Computed values

formula, space group, method, net moment [μB/formula unit]
tetragonal TlZr₅Sb₂, "I4/mcm, #140", r²SCAN+rVV10, 0.00